Computed values

Within r2SCAN, Ba1 Co1 N1 Pd1 Sr1 [No. 74] is found to have a unit-cell volume (20 atoms) of 430.3 Å³ and a volume per atom of 21.51 Å³.
Within r2SCAN, RuRh3 [P4/mmm] is found to have a unit-cell volume (4 atoms) of 54.64 Å³ and a volume per atom of 13.66 Å³.
Y2Al3Si4 [Cmce] was studied in r2SCAN, where its unit-cell volume equals 654.8 Å³, its number of formula units Z equals 4 and its volume per atom equals 18.19 Å³.
Ni4 Ti3 [No. 139] was studied in GAM, where its unit-cell volume (14 atoms) equals 185.7 Å³.
Ru1 Si2 Ti2 [No. 12] was studied in PBEsol, where its unit-cell volume (Z = 2) equals 144.6 Å³.
Nb1 O5 V1 [No. 9] was studied in r2SCAN, where its unit-cell volume (28 atoms) equals 403.5 Å³ and its volume per atom equals 14.41 Å³.
Within r2SCAN, In1 O2 Sn1 [No. 166] is found to have a unit-cell volume (hexagonal axes) of 189.5 Å³, a number of formula units Z of 3 and a volume per atom of 15.79 Å³.
Ce1 In1 Zn1 [No. 194] was studied in PBEsol, where its unit-cell volume equals 134.7 Å³ and its number of atoms in the cell equals 6.
Within PBEsol, C40 NbSi2 is found to have a unit-cell volume (Z = 3) of 129.3 Å³.
Within PBEsol, B4 La1 Ru6 Y1 [No. 191] is found to have a unit-cell volume of 157.1 Å³ and a number of atoms in the cell of 12.
Yb2O2Se [P-3m1] was studied in PBEsol, where its unit-cell volume equals 79.30 Å³ and its number of atoms in the cell equals 5.
P1 Pb1 [No. 123] was studied in PBEsol, where its unit-cell volume equals 48.63 Å³ and its number of formula units Z equals 1.